Computed values

r2SCAN gives Sc2IrPdGa4 [Amm2] a resistivity times mean free path along worst axis of 18.5 ×10⁻¹⁶ Ω m².

r2SCAN predicts that Ga$_{2}$CuNi$_{9}$ [P4/mmm] has a resistivity times mean free path along worst axis of 15.3 ×10⁻¹⁶ Ω m² and a spin polarisation of current of 45 %.

r2SCAN predicts that Sn$_{3}$Ba [R-3m] has a resistivity times mean free path along worst axis of 34.3 ×10⁻¹⁶ Ω m².

r2SCAN gives Y3Pd7Ag2 [R-3m] a resistivity times mean free path along worst axis of 26.0 ×10⁻¹⁶ Ω m².